Computed values

C6H2K2N2O4 (space group Pnma) | HSE06 | computed energy gap: 3.83 eV